When Rh4NiAl5 (space group P4/mmm, No. 123) is calculated with optB88-vdW (remark: doubtful: it includes the strain energy of another functional's geometry), the formation energy is -1.0 eV atom⁻¹. We ran DFT-LDA on C6N4 (space group Pm-3m) (remark: doubtful: it includes the strain energy of another functional's geometry) and found that its total energy with respect to the P21/c structure is -607.7 meV/atom. We ran r2SCAN+rVV10 on Cs3SnSb3 (space group Cm, No. 8) and found that its density of states at the Fermi level is 0.022 per eV per atom. When Fm-3m CoSi2(110) on P-43m Cu3TaS4(110) is calculated with r2SCAN+rVV10 (remark: this method failed a lab check: work of separation), the W_sep is 1.20 J m⁻². We ran r²SCAN on Ca3BN3 (space group P4/mmm, No. 123) and found that its C11 is 178 GPa, its C12 is 37.3 GPa, its C13 is 49.6 GPa, its C33 is 160 GPa, its C44 is 9.7 GPa and its C66 is 61.2 GPa. We ran vdW-DF2 on cubic antiperovskite Sr3PbO and found that its lowest zone-center optical phonon frequency (negative if imaginary) is 60.33 1/cm. When CaLaPt5Ge2 (space group P4/mmm, No. 123) is calculated with r²SCAN, the n(La 5d) per atom summed over filled states is 2.3, the La 5d-band center vs. EF (occupied states) is -3.62 eV, the n(La 4f) per atom summed over filled states is 0.3, the La 4f-band center vs. EF (occupied states) is -2.96 eV, the n(Pt 5d) per atom summed over filled states is 9.0 and the Pt 5d-band center vs. EF (occupied states) is -3.47 eV. When EuCdSn (10-10) (space group P63mc, No. 186) (16.9-Å-thick slab) is calculated with r²SCAN, the spin polarization near the Fermi level is 90.13 % and the largest atomic spin magnetic moment is 6.569 Bohr magnetons. When NaMgBi (space group P4/nmm, No. 129) is calculated with r2SCAN+rVV10, the C11 is 64.4 GPa, the C12 is 5.6 GPa, the C13 is 14.1 GPa, the C33 is 50.4 GPa, the C44 is 12.5 GPa and the C66 is 12.1 GPa. When Co2GaAl (space group Fm-3m, No. 225) is calculated with MACE-MPA-0 (machine-learned potential), the volume per atom is 12 Å3/atom. When NaMgAs (space group P4/nmm, No. 129) is calculated with r²SCAN, the effective longitudinal optical phonon frequency is 23 meV. We ran r²SCAN on Mg5Rh6Ge (space group Immm) and found that its unscreened plasma energy of the conduction electrons is 5.33 eV, its minimum Drude plasma frequency over polarization directions is 5.23 eV, its lowest bulk plasmon energy is 17.47 eV, its LSPR quality factor −ε′/ε″ (λ = 633 nm) is 0.30, its percentage of solar radiation absorbed by an opaque slab is 37 % and its visible light transmission (VLT) through a 10 nm film is 32 %. We ran PET-OMAD-S (machine-learned potential) on Hf3Ge2 (space group P4/mbm, No. 127) (under +2.25% shear between [001] and [110]) and found that its ΔE vs. the undeformed cell is 2.634 meV/atom and its σ_shear is 2.053 GPa. When Hf2ZrNi4As4 (space group I-42m, No. 121) is calculated with MACE-MPA-0 (machine-learned potential), the elastic stiffness constant C44 is 58.89 GPa, the ν_VRH is 0.299, the speed of sound (longitudinal, polycrystalline) is 4.968 km s⁻¹, the aggregate shear-wave velocity VS is 2.658 km s⁻¹ and the Debye temperature (elastic) is 342.3 K. When NaIBr3 (100) (space group P-1, No. 2) (11.1-Å-thick slab) is calculated with N12-SX (remark: doubtful: it includes the strain energy of another functional's geometry), the specific surface energy is 0.1 J m⁻². When Na3LiFeH6 (space group R-3m, No. 166) is calculated with HSE, the calculated E_gap is 3.5 eV. When Ag8Zn (space group I4/mmm) is calculated with r²SCAN, the average interband contribution to Im(ε) in the 800–2500 nm range is 12. When Sr2CeNpN4 (space group P2/m, No. 10) is calculated with r²SCAN, the E_hull is 0.0 meV/atom, the E_coh is 5.28 eV atom⁻¹, the density ρ is 7.45 g/cc and the formation energy with SOC is -1.400 eV atom⁻¹. We ran r²SCAN on Sc3Hf4TaN8 (space group R-3m, No. 166) and found that its N_3d(EF) of Sc in states/(eV·Sc atom) is 0.33, its N_5d(EF) of Hf in states/(eV·Hf atom) is 0.37, its N_5d(EF) of Ta in states/(eV·Ta atom) is 0.80 and its N_2p(EF) of N in states/(eV·N atom) is 0.086. When ZnMnIrO6 (space group P-31c, No. 163) (at 600 kelvin) is calculated with r2SCAN+U, the phonon frequency below which 50% of the heat is carried for a grain size of 100 nm is 80 1/cm and the phonon frequency below which 90% of the heat is carried for a grain size of 100 nm is 273 1/cm. We ran PET-OMAD-S+D3(BJ) (machine-learned potential) on Mg2ClI3 (space group Pm, No. 6) and found that its highest Γ-point phonon frequency of the simulation cell is 289.2 1/cm. We ran r2SCAN+rVV10 on Cu2ZnSiSe2S2 (100) (space group C2, No. 5) (remark: may be polar) and found that its specific surface energy is 1.3 J m⁻². When the I4/mmm Gd2BiO2(001)/I-42m Cu2HgSiTe4(001) interface is calculated with r2SCAN+rVV10 (remark: this method failed a lab check: work of separation), the W_sep is 2.36 J m⁻². We ran MACE-MPA-0 (machine-learned potential) on MnFe2In3 (space group Cmmm, No. 65) and found that its volume per atom is 17 Å3/atom.